Calculated properties

At the DFT (PBEsol) level, LuCo$_{3}$CuC (P6/mmm, No. 191) shows a mean density of states in a window of roughly ±0.4 eV centred on E$_{F}$ of 0.983 states/eV per atom.